First-principles data

- Sc4Pd3Ge (space group R-3m): r²SCAN (remark: metallic, and in good metals electrons carry most of the heat) bulk-to-shear modulus ratio 3.49, longitudinal acoustic velocity 4.87 km/s, transverse speed of sound 2.22 km/s, vm 2.50 km/s, Debye characteristic temperature 283 K, κ_min 0.75 W/m-K
- Li4Rh2TlIn (space group P-4m2): r²SCAN Bader volume averaged over Li sites 3.5 Å³, Bader volume averaged over Rh sites 28.4 Å³, Bader volume averaged over Tl sites 28.6 Å³, Bader volume averaged over In sites 25.3 Å³